First-principles data

[r²SCAN] MoC in Cmcm, at 12 GPa: largest Mo–ligand distance in the first coordination shell = 2.138 angstrom, volumetric change = -6.527 %